We ran PBEsol+DMFT on the (11-20) surface of Cr2GaC (space group R-3m) (4.3 Å film) and found that its Sommerfeld parameter γ is 33.508 mJ/(mol K²).

We ran r²SCAN on BaNb$_2$N$_4$ (space group Cc) and found that its heat capacity C$_v$ at 50 K is 32.9 J/(mol K), its heat capacity C$_v$ at 100 K is 65.1 J/(mol K), its heat capacity C$_v$ at 200 K is 106.4 J/(mol K), its heat capacity C$_v$ at 298 K is 130.9 J/(mol K), its heat capacity C$_v$ at 600 K is 160.3 J/(mol K) and its heat capacity C$_v$ at 1000 K is 168.7 J/(mol K).

When CoNiAs (space group P4/nmm) is calculated with PBEsol+DMFT, the Sommerfeld parameter γ is 2.496 mJ/(mol K²).

We ran r²SCAN on K$_2$Zn$_3$(SeO$_3$)$_4$ (space group C2/c) and found that its heat capacity C$_v$ at 50 K is 118 J/(mol K), its heat capacity C$_v$ at 100 K is 227 J/(mol K), its heat capacity C$_v$ at 200 K is 346 J/(mol K), its heat capacity C$_v$ at 298 K is 412 J/(mol K), its heat capacity C$_v$ at 600 K is 487 J/(mol K) and its heat capacity C$_v$ at 1000 K is 508 J/(mol K).

We ran r²SCAN+rVV10, harmonic, at constant volume on TmSbTe (space group P4/nmm) (element: Te) and found that its C$_V$(298 K) from r2SCAN harmonic phonons is 73.2 J/(mol K).

When Y2Ru3Al (space group P63/mmc) is calculated with r²SCAN, the distance to the convex hull is 0.0 meV per atom, the E$_{coh}$ is 5.58 eV atom⁻¹, the D(E$_F$) is 0.61 per eV per atom, the bare electronic specific heat coefficient γ is 8.58 mJ/(mol K²) and the volumetric mass density is 7.80 g/cm^3.

When Ca2Ir3Sn (space group R-3m) is calculated with r²SCAN, the distance to the convex hull is 75 meV per atom, the E$_{coh}$ is 5.32 eV atom⁻¹, the D(E$_F$) is 0.70 per eV per atom, the bare electronic specific heat coefficient γ is 9.84 mJ/(mol K²), the volumetric mass density is 11.21 g/cm^3 and the heat of formation with spin-orbit effects included is -0.513 eV atom⁻¹.

We ran r²SCAN+U on CrGeWO$_6$ (space group P4$_2$nm) and found that its vibrational entropy S$_{vib}$ at T = 50 K is 4.5 J/(mol K), its vibrational entropy S$_{vib}$ at T = 100 K is 23.4 J/(mol K), its vibrational entropy S$_{vib}$ at T = 200 K is 79.2 J/(mol K), its vibrational entropy S$_{vib}$ at T = 298 K is 134.1 J/(mol K), its vibrational entropy S$_{vib}$ at T = 600 K is 261.9 J/(mol K) and its vibrational entropy S$_{vib}$ at T = 1000 K is 369.9 J/(mol K).